Q: What does r2SCAN give for RuNiCaB₂ (I4̄m2, #119)?
A: The unscreened Drude plasma energy is 2.03 eV, the lowest of the three principal unscreened plasma energies is 0.71 eV, the energy of the lowest plasmon mode is 7.02 eV, the solar-weighted absorptance of an optically thick sample is 50 %, the visible light transmittance of a 10 nm film is 34 % and the energy width ΔE of the hyperbolic window is 0.00 eV.

Q: What does r2SCAN give for CoTaTi (Fmmm, #69)?
A: The unscreened Drude plasma energy is 2.85 eV, the lowest of the three principal unscreened plasma energies is 2.68 eV, the energy of the lowest plasmon mode is 19.22 eV, the Q_LSP (−ε′/ε″) at 633 nm is 0.06, the solar-weighted absorptance of an optically thick sample is 37 % and the visible light transmittance of a 10 nm film is 17 %.

Q: What does r2SCAN give for Cr₃V₃Si₂ (R32, #155)?
A: The unscreened Drude plasma energy is 2.98 eV, the energy of the lowest plasmon mode is 21.42 eV, the solar-weighted absorptance of an optically thick sample is 37 %, the visible light transmittance of a 10 nm film is 12 %, the energy width ΔE of the hyperbolic window is 0.00 eV and the mean imaginary part of the interband dielectric function from 800 to 2500 nm is 54.

Q: What does r2SCAN give for Al₂MnSc₆ (P6̄2m, #189)?
A: The unscreened Drude plasma energy is 2.47 eV, the lowest of the three principal unscreened plasma energies is 1.42 eV, the energy of the lowest plasmon mode is 13.61 eV, the Q_LSP (−ε′/ε″) at 633 nm is 0.04, the solar-weighted absorptance of an optically thick sample is 46 % and the visible light transmittance of a 10 nm film is 34 %.

Q: What does r2SCAN give for In2Ga3Sn (C2/c)?
A: The unscreened Drude plasma energy is 8.21 eV, the lowest of the three principal unscreened plasma energies is 7.61 eV, the energy of the lowest plasmon mode is 12.51 eV, the Q_LSP (−ε′/ε″) at 633 nm is 1.7, the solar-weighted absorptance of an optically thick sample is 11 % and the visible light transmittance of a 10 nm film is 11 %.

Task: estimate the r2SCAN result for Pt₃NbCa₂Ge₄ (P4̄m2, #115).
Answer: unscreened Drude plasma energy 3.38 eV, lowest of the three principal unscreened plasma energies 1.21 eV, energy of the lowest plasmon mode 16.22 eV, solar-weighted absorptance of an optically thick sample 43 %, visible light transmittance of a 10 nm film 24 % and energy width ΔE of the hyperbolic window 0.00 eV

Task: estimate the r2SCAN+rVV10 result for ScTe5 (Cm).
Answer: unscreened Drude plasma energy 3.05 eV, lowest of the three principal unscreened plasma energies 1.17 eV, energy of the lowest plasmon mode 17.36 eV, solar-weighted absorptance of an optically thick sample 53 %, visible light transmittance of a 10 nm film 24 % and energy width ΔE of the hyperbolic window 0.36 eV

Task: estimate the r2SCAN result for Sn₂In₃NiCa₃ (P6̄2m, #189).
Answer: unscreened Drude plasma energy 3.21 eV, lowest of the three principal unscreened plasma energies 3.14 eV, energy of the lowest plasmon mode 12.18 eV, Q_LSP (−ε′/ε″) at 633 nm 0.25, solar-weighted absorptance of an optically thick sample 43 % and visible light transmittance of a 10 nm film 23 %

Q: What does r2SCAN give for ordered Ta₀.₂₅Nb₀.₇₅Ir (Pmma, #51)?
A: The unscreened Drude plasma energy is 5.35 eV, the lowest of the three principal unscreened plasma energies is 4.61 eV, the energy of the lowest plasmon mode is 13.49 eV, the solar-weighted absorptance of an optically thick sample is 37 %, the visible light transmittance of a 10 nm film is 18 % and the energy width ΔE of the hyperbolic window is 0.00 eV.

Q: What does r2SCAN give for SnRh₂Y₅ (I4/mcm, #140)?
A: The unscreened Drude plasma energy is 2.27 eV, the energy of the lowest plasmon mode is 12.79 eV, the Q_LSP (−ε′/ε″) at 633 nm is 0.07, the solar-weighted absorptance of an optically thick sample is 45 %, the visible light transmittance of a 10 nm film is 28 % and the energy width ΔE of the hyperbolic window is 0.00 eV.

Q: What does r2SCAN give for Hf4GeN2 (Cmcm)?
A: The unscreened Drude plasma energy is 3.15 eV, the lowest of the three principal unscreened plasma energies is 2.55 eV, the energy of the lowest plasmon mode is 19.09 eV, the solar-weighted absorptance of an optically thick sample is 45 %, the visible light transmittance of a 10 nm film is 27 % and the energy width ΔE of the hyperbolic window is 0.00 eV.

Q: What does r2SCAN give for Pd2AgAu3 (P4/mmm)?
A: The unscreened Drude plasma energy is 6.64 eV, the lowest of the three principal unscreened plasma energies is 5.99 eV, the energy of the lowest plasmon mode is 22.18 eV, the Q_LSP (−ε′/ε″) at 633 nm is 0.57, the solar-weighted absorptance of an optically thick sample is 33 % and the visible light transmittance of a 10 nm film is 31 %.

Task: estimate the r2SCAN result for Zn₂Pt₃Hf (P3̄m1, #164).
Answer: unscreened Drude plasma energy 4.92 eV, lowest of the three principal unscreened plasma energies 3.71 eV, energy of the lowest plasmon mode 13.88 eV, Q_LSP (−ε′/ε″) at 633 nm 0.67, solar-weighted absorptance of an optically thick sample 34 % and visible light transmittance of a 10 nm film 41 %

Task: estimate the r2SCAN result for ScRuIn5 (P4/mmm).
Answer: unscreened Drude plasma energy 4.32 eV, lowest of the three principal unscreened plasma energies 4.10 eV, energy of the lowest plasmon mode 12.62 eV, solar-weighted absorptance of an optically thick sample 43 %, visible light transmittance of a 10 nm film 21 % and energy width ΔE of the hyperbolic window 0.00 eV

Task: estimate the r2SCAN result for HfZrGeC (P-6m2).
Answer: unscreened Drude plasma energy 4.49 eV, lowest of the three principal unscreened plasma energies 3.13 eV, energy of the lowest plasmon mode 19.18 eV, solar-weighted absorptance of an optically thick sample 45 %, visible light transmittance of a 10 nm film 23 % and energy width ΔE of the hyperbolic window 0.00 eV

Task: estimate the r2SCAN+rVV10 result for LaCo (R-3m).
Answer: unscreened Drude plasma energy 2.80 eV, lowest of the three principal unscreened plasma energies 1.65 eV, energy of the lowest plasmon mode 10.67 eV, solar-weighted absorptance of an optically thick sample 44 %, visible light transmittance of a 10 nm film 20 % and energy width ΔE of the hyperbolic window 0.00 eV